Simulation summary

DFT (r2SCAN) predicts that AlB2-type Si<sub>2</sub>Y has a maximum phonon frequency of 436 cm-1.
DFT (r2SCAN) gives GeO<sub>5</sub>Y<sub>2</sub> in C2/c a maximum phonon frequency of 859 cm-1, a highest LO phonon frequency at Γ of 858 cm-1, an average phonon frequency of 358 cm-1, a Θ<sub>D</sub> from the first moment of the phonon DOS of 686 K, a largest phonon DOS gap of 89 cm-1 and a ZPVE of 66.5 meV per atom.
DFT (r2SCAN) gives paracelsian-type Ga<sub>2</sub>O<sub>8</sub>Si<sub>2</sub>Sr a maximum phonon frequency of 1075 cm-1, a highest LO phonon frequency at Γ of 1075 cm-1, an average phonon frequency of 451 cm-1, a Θ<sub>D</sub> from the first moment of the phonon DOS of 864 K, a largest phonon DOS gap of 181 cm-1 and a ZPVE of 83.8 meV per atom.
r2SCAN+U+rVV10 gives CdI2-type I<sub>2</sub>V a maximum phonon frequency of 222 cm-1, an average phonon frequency of 121 cm-1, a Θ<sub>D</sub> from the first moment of the phonon DOS of 232 K, a largest phonon DOS gap of 67 cm-1, a ZPVE of 22.5 meV per atom and a specific heat at constant volume at 298 K of 0.237 J/g·K.
DFT (r2SCAN) gives Ru<sub>2</sub>SiTi in Fm-3m (remark: may be too low, without LO-TO splitting) a maximum phonon frequency of 444 cm-1.
r2SCAN+U predicts that Ba<sub>3</sub>Mn<sub>2</sub>O<sub>6</sub> in I4/mmm (remark: may be too low, without LO-TO splitting) has a maximum phonon frequency of 518 cm-1.
r2SCAN+U predicts that brownmillerite-type GaMnO<sub>5</sub>Sr<sub>2</sub> has a maximum phonon frequency of 752 cm-1, an average phonon frequency of 313 cm-1, a Θ<sub>D</sub> from the first moment of the phonon DOS of 600 K, a largest phonon DOS gap of 0 cm-1, a ZPVE of 58.2 meV per atom and a specific heat at constant volume at 298 K of 0.477 J/g·K.
DFT (r2SCAN) predicts that AlO<sub>3</sub>Y in Pnma has a maximum phonon frequency of 762 cm-1, a highest LO phonon frequency at Γ of 762 cm-1, an average phonon frequency of 406 cm-1, a Θ<sub>D</sub> from the first moment of the phonon DOS of 779 K, a largest phonon DOS gap of 0 cm-1 and a ZPVE of 75.5 meV per atom.
DFT (r2SCAN) gives CoGeLi<sub>2</sub>S<sub>4</sub> in Pc a maximum phonon frequency of 433 cm-1, a highest LO phonon frequency at Γ of 433 cm-1, an average phonon frequency of 253 cm-1, a Θ<sub>D</sub> from the first moment of the phonon DOS of 486 K, a largest phonon DOS gap of 31 cm-1 and a ZPVE of 47.1 meV per atom.
DFT (r2SCAN) gives Al<sub>2</sub>B<sub>2</sub>Fe<sub>3</sub> in Cmmm a maximum phonon frequency of 900 cm-1, an average phonon frequency of 363 cm-1, a Θ<sub>D</sub> from the first moment of the phonon DOS of 697 K, a largest phonon DOS gap of 112 cm-1, a ZPVE of 67.6 meV per atom and a specific heat at constant volume at 298 K of 0.551 J/g·K.
DFT (r2SCAN) predicts that CdBeS2 in I-42d has a maximum phonon frequency of 575 cm-1, a highest LO phonon frequency at Γ of 575 cm-1, an average phonon frequency of 278 cm-1, a Θ<sub>D</sub> from the first moment of the phonon DOS of 533 K, a largest phonon DOS gap of 125 cm-1 and a ZPVE of 51.7 meV per atom.
DFT (r2SCAN) predicts that Ag<sub>4</sub>GeP<sub>10</sub> in R3m has a maximum phonon frequency of 499 cm-1, an average phonon frequency of 240 cm-1, a Θ<sub>D</sub> from the first moment of the phonon DOS of 461 K, a largest phonon DOS gap of 43 cm-1, a ZPVE of 44.7 meV per atom and a specific heat at constant volume at 298 K of 0.400 J/g·K.
DFT (r2SCAN) predicts that D011 Al<sub>3</sub>Ni has a maximum phonon frequency of 422 cm-1, an average phonon frequency of 246 cm-1, a Θ<sub>D</sub> from the first moment of the phonon DOS of 472 K, a largest phonon DOS gap of 0 cm-1, a ZPVE of 45.7 meV per atom and a specific heat at constant volume at 298 K of 0.630 J/g·K.
DFT (r2SCAN) predicts that GaO<sub>24</sub>P<sub>6</sub>Sb<sub>3</sub> in R3 has a maximum phonon frequency of 1324 cm-1, a highest LO phonon frequency at Γ of 1324 cm-1, an average phonon frequency of 515 cm-1, a Θ<sub>D</sub> from the first moment of the phonon DOS of 989 K, a largest phonon DOS gap of 287 cm-1 and a ZPVE of 95.9 meV per atom.
r2SCAN+rVV10 gives ordered SrSe<sub>0.25</sub>S<sub>0.75</sub> in C2/m a maximum phonon frequency of 279 cm-1, a highest LO phonon frequency at Γ of 279 cm-1, an average phonon frequency of 152 cm-1, a Θ<sub>D</sub> from the first moment of the phonon DOS of 291 K, a largest phonon DOS gap of 7 cm-1 and a ZPVE of 28.2 meV per atom.
r2SCAN+rVV10 gives Bi<sub>6</sub>O<sub>12</sub>W in R-3 a maximum phonon frequency of 818 cm-1, an average phonon frequency of 273 cm-1, a Θ<sub>D</sub> from the first moment of the phonon DOS of 523 K, a largest phonon DOS gap of 125 cm-1, a ZPVE of 50.7 meV per atom and a specific heat at constant volume at 298 K of 0.244 J/g·K.
DFT (r2SCAN) gives KOH·H<sub>2</sub>O in P2<sub>1</sub>/c a maximum phonon frequency of 3683 cm-1, a highest LO phonon frequency at Γ of 3683 cm-1, an average phonon frequency of 956 cm-1, a Θ<sub>D</sub> from the first moment of the phonon DOS of 1835 K, a largest phonon DOS gap of 889 cm-1 and a ZPVE of 177.9 meV per atom.
DFT (r2SCAN) predicts that AuF<sub>4</sub> in Fdd2 has a maximum phonon frequency of 645 cm-1, a highest LO phonon frequency at Γ of 645 cm-1, an average phonon frequency of 272 cm-1, a Θ<sub>D</sub> from the first moment of the phonon DOS of 521 K, a largest phonon DOS gap of 139 cm-1 and a ZPVE of 50.5 meV per atom.
DFT (r2SCAN) predicts that CGaMo<sub>2</sub> MAX phase in P6<sub>3</sub>/mmc has a maximum phonon frequency of 647 cm-1, an average phonon frequency of 272 cm-1, a Θ<sub>D</sub> from the first moment of the phonon DOS of 521 K, a largest phonon DOS gap of 240 cm-1, a ZPVE of 50.5 meV per atom and a specific heat at constant volume at 298 K of 0.307 J/g·K.
r2SCAN+U predicts that B<sub>6</sub>CrO<sub>18</sub>ScSr<sub>6</sub> in R-3 has a maximum phonon frequency of 1356 cm-1, a highest LO phonon frequency at Γ of 1340 cm-1, an average phonon frequency of 482 cm-1, a Θ<sub>D</sub> from the first moment of the phonon DOS of 924 K, a largest phonon DOS gap of 251 cm-1 and a ZPVE of 89.6 meV per atom.
DFT (r2SCAN) gives ordered Mn<sub>2</sub>Ga<sub>0.5</sub>Al<sub>0.5</sub> in P-1 a maximum phonon frequency of 327 cm-1, an average phonon frequency of 185 cm-1, a Θ<sub>D</sub> from the first moment of the phonon DOS of 354 K, a largest phonon DOS gap of 11 cm-1, a ZPVE of 34.3 meV per atom and a specific heat at constant volume at 298 K of 0.440 J/g·K.
As measured, LuCu2Si2 (I4/mmm) has a Debye temperature of 376 K (polycrystal, calorimetric, from low-temperature T^3 term, low-temperature specific heat). DFT (r2SCAN) predicts that LuCu2Si2 in I4/mmm has a maximum phonon frequency of 486 cm-1, an average phonon frequency of 215 cm-1, a Θ<sub>D</sub> from the first moment of the phonon DOS of 413 K, a largest phonon DOS gap of 120 cm-1, a ZPVE of 40.0 meV per atom and a specific heat at constant volume at 298 K of 0.312 J/g·K.
DFT (r2SCAN) gives SrLa2ZrO6 in R3 a maximum phonon frequency of 634 cm-1, a highest LO phonon frequency at Γ of 625 cm-1, an average phonon frequency of 280 cm-1, a Θ<sub>D</sub> from the first moment of the phonon DOS of 538 K, a largest phonon DOS gap of 17 cm-1 and a ZPVE of 52.1 meV per atom.
DFT (r2SCAN) predicts that In<sub>2</sub>O<sub>5</sub>Sn in Cmcm has a maximum phonon frequency of 776 cm-1, a highest LO phonon frequency at Γ of 762 cm-1, an average phonon frequency of 341 cm-1, a Θ<sub>D</sub> from the first moment of the phonon DOS of 655 K, a largest phonon DOS gap of 6 cm-1 and a ZPVE of 63.5 meV per atom.
r2SCAN+U predicts that CaClFeO<sub>2</sub> in C2/m has a maximum phonon frequency of 659 cm-1, a highest LO phonon frequency at Γ of 659 cm-1, an average phonon frequency of 293 cm-1, a Θ<sub>D</sub> from the first moment of the phonon DOS of 563 K, a largest phonon DOS gap of 0 cm-1 and a ZPVE of 54.6 meV per atom.
r2SCAN+rVV10 predicts that AlAuTe in C2/m (remark: may be too low, without LO-TO splitting) has a maximum phonon frequency of 380 cm-1.
r2SCAN+U predicts that Fe<sub>2</sub>K<sub>2</sub>O<sub>5</sub>Rb<sub>4</sub> in C2/m has a maximum phonon frequency of 700 cm-1, a highest LO phonon frequency at Γ of 700 cm-1, an average phonon frequency of 196 cm-1, a Θ<sub>D</sub> from the first moment of the phonon DOS of 376 K, a largest phonon DOS gap of 275 cm-1 and a ZPVE of 36.5 meV per atom.
DFT (r2SCAN) gives O<sub>7</sub>PdS<sub>2</sub> in P2<sub>1</sub>/c a maximum phonon frequency of 1321 cm-1, a highest LO phonon frequency at Γ of 1321 cm-1, an average phonon frequency of 506 cm-1, a Θ<sub>D</sub> from the first moment of the phonon DOS of 971 K, a largest phonon DOS gap of 218 cm-1 and a ZPVE of 94.2 meV per atom.
DFT (r2SCAN) gives AlIn<sub>2</sub>O<sub>6</sub>Sc in R3 a maximum phonon frequency of 706 cm-1, a highest LO phonon frequency at Γ of 706 cm-1, an average phonon frequency of 372 cm-1, a Θ<sub>D</sub> from the first moment of the phonon DOS of 714 K, a largest phonon DOS gap of 25 cm-1 and a ZPVE of 69.3 meV per atom.
DFT (r2SCAN) gives F<sub>3</sub>OSb in P2<sub>1</sub>2<sub>1</sub>2<sub>1</sub> a maximum phonon frequency of 899 cm-1, a highest LO phonon frequency at Γ of 899 cm-1, an average phonon frequency of 333 cm-1, a Θ<sub>D</sub> from the first moment of the phonon DOS of 640 K, a largest phonon DOS gap of 162 cm-1 and a ZPVE of 62.0 meV per atom.
DFT (r2SCAN) predicts that O<sub>26</sub>Si<sub>4</sub>Sr<sub>3</sub>Ta<sub>6</sub> in P-62m has a maximum phonon frequency of 1200 cm-1, a highest LO phonon frequency at Γ of 1199 cm-1, an average phonon frequency of 406 cm-1, a Θ<sub>D</sub> from the first moment of the phonon DOS of 779 K, a largest phonon DOS gap of 75 cm-1 and a ZPVE of 75.6 meV per atom.
DFT (r2SCAN) predicts that GaLaO<sub>6</sub>Te in P-31c has a maximum phonon frequency of 739 cm-1, an average phonon frequency of 370 cm-1, a Θ<sub>D</sub> from the first moment of the phonon DOS of 711 K, a largest phonon DOS gap of 16 cm-1, a ZPVE of 68.9 meV per atom and a specific heat at constant volume at 298 K of 0.389 J/g·K.